Compound	Space group	Functional	Result
BaYCo<sub>4</sub>P<sub>4</sub>	P4/mmm, #123	r²SCAN+SOC	yttrium orbital moment m<sub>orb</sub> for S ∥ c 0.000 μB
Zr<sub>2</sub>Co<sub>2</sub>In	P4/mbm, #127	r²SCAN+SOC	cobalt orbital moment m<sub>orb</sub> for S ∥ c 0.056 μB; cobalt orbital moment m<sub>orb</sub> for S ∥ a 0.060 μB